DFT results

According to r2SCAN, V2Tc3Mn (space group P-3m1, No. 164) has a volume of the unit cell of 81.84 Å³ and a number of atoms in the cell of 6.
According to PBEsol, LaTaC2 (space group R-3m, No. 166) has a conventional cell volume (hexagonal axes, 12 atoms) of 170.3 Å³.
According to r2SCAN, Ba2NbS4 (space group I4/mmm, No. 139) has a unit cell volume (Z = 2) of 368.1 Å³ and a volume per atom of 26.29 Å³.
According to vdW-DF2, TiZrSnS6 (space group Cm, No. 8) has a cell volume (18 atoms) of 437.7 Å³.
At the r2SCAN level, AgCrGeS4 (space group Imma, No. 74) shows a cell volume of 535.1 Å³, a number of atoms in the cell of 28 and a volume per atom of 19.11 Å³.
According to MS0, Al3BP4 (space group P-4m2, No. 115) has a unit cell volume of 145.6 Å³ and a number of formula units Z of 1.
At the r2SCAN level, Mn3Se2S4 (space group P21/c, No. 14) shows a cell volume of 709.6 Å³ and a number of atoms in the cell of 36.
At the r2SCAN level, Tc5N3 (space group P-6m2) shows a unit cell volume of 86.32 Å³ and a number of atoms in the cell of 8.
According to PET-OMat-S (machine-learned potential), L12 Pt3Fe (remark: not the ground state) has a cell volume (Z = 1) of 59.62 Å³.
According to AM05, ScZnIn2 (space group P4/mmm, No. 123) has a unit cell volume of 79.02 Å³, a number of atoms in the cell of 4 and a volume per atom of 19.75 Å³.
At the PET-OMAD-S (machine-learned potential) level, BaCuGaP2 (space group I-4m2, No. 119) shows a unit-cell volume (Z = 2) of 197.7 Å³.
At the r2SCAN level, Sc3GeTe2 (space group P-3m1, No. 164) shows a cell volume V (Z = 1) of 144.8 Å³.
According to PBEsol, Ba2CuZn4Ge3 (space group P-4m2, No. 115) has a volume of the unit cell (10 atoms) of 205.1 Å³.
At the PET-OMat-S (machine-learned potential) level, MnFeCoPd3Ni6 (space group Pm, No. 6) shows a unit-cell volume of 148.2 Å³ and a number of atoms in the cell of 12.
According to PET-MAD-S 1.6 (machine-learned potential), In4AlN5 (space group Cm) has a conventional cell volume of 288.0 Å³ and a number of atoms in the cell of 20.
According to mBEEF, Li2PbGeSe4 (space group I-42m, No. 121) (remark: doubtful: it relaxed to a cell whose proportions differ from the given one's by over 8%) has a conventional cell volume of 389.0 Å³, a number of formula units Z of 2 and a volume per atom of 24.31 Å³.
According to HSE06, K2MgBr2Cl2 (space group I4/mmm, No. 139) has a volume of the conventional unit cell (14 atoms) of 412.7 Å³.
According to r2SCAN, RbAg3Cd(CN)6 (space group P312, No. 149) has a conventional cell volume of 357.9 Å³, a number of formula units Z of 1 and a volume per atom of 21.05 Å³.
At the PET-OMat-S (machine-learned potential) level, ZnRhF6 (space group R-3) shows a volume of the conventional unit cell (hexagonal axes, Z = 3) of 314.5 Å³.
At the r2SCAN+rVV10 level, MnNi2Bi (space group P21/m, No. 11) shows a unit cell volume (32 atoms) of 520.6 Å³.
At the BEEF-vdW level, NbSnPtS6 (space group R3, No. 146) shows a volume of the unit cell (hexagonal axes, Z = 3) of 642.0 Å³.
At the PBE level, LaYFe2I (space group P3m1, No. 156) shows a unit cell volume (5 atoms) of 123.0 Å³.
According to r2SCAN, Rb2AgAuF8 (space group Fmmm, No. 69) has a volume of the unit cell of 893.8 Å³, a number of formula units Z of 4 and a volume per atom of 18.62 Å³.
At the PET-OMat-S (machine-learned potential) level, KLi3AgNBr2 (space group R3m) shows a volume of the conventional unit cell (hexagonal axes) of 494.1 Å³, a number of atoms in the cell of 24 and a volume per atom of 20.59 Å³.